DFT results

Crystal & Space group & System & Theory & Remark & Result \\
\hline
Cu$_{4}$HfSe$_{4}$ & I-42m & temperature: 300 K & DFT (r2SCAN) & - & 50% thermal conductivity accumulation frequency at 100 nm grain size 38 cm-1; 90% thermal conductivity accumulation frequency at 100 nm grain size 75 cm-1 \\
Sb$_{2}$(SO$_{4}$)$_{3}$ & R-3c & - & DFT (r2SCAN) & - & principal component of the electric field gradient at the antimony site -26.0 ×10²¹ V/m²; quadrupole asymmetry parameter for antimony 0.00; Sb quadrupolar coupling constant C$_{Q}$ (absolute value) 341 MHz; highest zero-field quadrupole resonance frequency of the Sb nuclei 102 MHz; principal component of the electric field gradient at the sulfur site -3.92 ×10²¹ V/m²; quadrupole asymmetry parameter for sulfur 0.63 \\
Sr$_{2}$MgAu$_{4}$Al$_{3}$ & P-4m2 & - & DFT (r2SCAN) & - & Mg quadrupolar coupling constant C$_{Q}$ (absolute value) 5.78 MHz; highest zero-field quadrupole resonance frequency of the Mg nuclei 1.73 MHz \\
NbMoB$_{2}$ & Amm2 & - & DFT (r2SCAN) & metallic, and in good metals electrons carry most of the heat & electronic part of the thermal conductivity at 300 K derived from the electrical resistivity via the W–F law 51 W m-1 K-1; Pugh's ductility index (B/G) 1.47; longitudinal speed of sound 8.38 km s⁻¹; sound velocity v$_{T}$ (shear mode) 5.00 km s⁻¹; Debye velocity 5.54 km s⁻¹; Debye temp. 745 K; minimum lattice contribution to the thermal conductivity 2.1 W m-1 K-1 \\
InCr4S8 & F-43m & - & DFT (r2SCAN) & - & net magnetization 0.50 T; spin polarization ratio at the Fermi level 100 % \\
In$_{3}$AlPAs$_{3}$ & R3m & uniaxial strain ∥ [1-100]: -3% & DFT (PBEsol) & - & min. optical phonon freq. at Γ (imag. as negative) 34.54 cm-1 \\
Sr3LaP3 & P213 & - & r²SCAN+rVV10 and r²SCAN & - & mean longitudinal optical phonon energy 32 meV \\
Ba$_{2}$BiO$_{4}$ & P1 & F$_{\mathrm{O}}$ defect, 1a site (0.63, 0.63, 0.18), most favorable growth conditions for the defect & r²SCAN with HSE06 band edges & further charges may be stable & formation energy (E$_{F}$ = E$_{g}$/2) 0.56 eV \\
SrAu8Zn4 & I4/mmm & - & DFT (r2SCAN) & - & C11 170 GPa; C12 99.0 GPa; C13 81.1 GPa; C33 151 GPa; C44 5.9 GPa; C66 24.6 GPa \\
HfTi3Sb2 & I4mm & - & DFT (r2SCAN) & - & Hf 5d PDOS at E$_{F}$ (states/eV/Hf atom) 0.52; Ti 3d PDOS at E$_{F}$ (states/eV/Ti atom) 1.06; Sb 5s PDOS at E$_{F}$ (states/eV/Sb atom) 0.004; Sb 5p PDOS at E$_{F}$ (states/eV/Sb atom) 0.061 \\
Pd7SnSi2 & I4/mmm & - & DFT (r2SCAN) & - & Re ε$_{r}$ at 633 nm wavelength -4.3; imaginary permittivity ε″ at 633 nm 19 \\
Ni7Si2Sb & I4/mmm & - & DFT (r2SCAN) & - & average Bader volume per Ni atom 12.1 Å^3; average Bader volume per Si atom 10.8 Å^3; average Bader volume per Sb atom 16.6 Å^3 \\
RhGaAl$_{2}$ & Cmcm & - & DFT (r2SCAN) & - & average Bader volume per Rh atom 25.8 Å^3; average Bader volume per Ga atom 15.4 Å^3; average Bader volume per Al atom 9.7 Å^3 \\
Ca$_{2}$PuTiN$_{4}$ & P2/m & - & DFT (r2SCAN) & - & net magnetic moment μ 0.5 μB per atom \\
Mg$_{6}$IrZn$_{12}$ & R-3 & - & DFT (r2SCAN) & - & ε$_{2}$ at 3 eV excluding the intraband (Drude) term 12; ε$_{2}$ at 5 eV excluding the intraband (Drude) term 3.5 \\
ZrIn$_{2}$Ga & I4/mmm & - & r²SCAN-L & - & volume per atom 21 Å³/atom \\